DFT results

Fe5Rh3 (Im-3m) by r2SCAN -> unit cell volume 208.8 Å³, number of formula units Z 2
triclinic Ag2Zn2AlGaS6 (P1) by PBEsol -> conventional cell volume 243.6 Å³, number of formula units Z 1